Simulation summary

| Crystal | Space group | Functional | Result |
|---|---|---|---|
| BaMgPt | P4/nmm | DFT-r2SCAN | (ρλ)_max (worst transport axis) 48.6 ×10⁻¹⁶ Ω m² |
| orthorhombic Sn2YCa | Pmc21, no. 26 | DFT-r2SCAN | elastic stiffness constant C11 104 GPa; elastic stiffness constant C12 29.1 GPa; elastic stiffness constant C13 41.5 GPa; elastic stiffness constant C22 102 GPa; elastic stiffness constant C23 32.0 GPa; elastic stiffness constant C33 88.3 GPa |